| Formula | Symmetry | Method | Unit cell volume (Z = 4) [Å³] |
|---|---|---|---|
| V3WSi2 | Fmm2 | r²SCAN+SOC | 322.8 |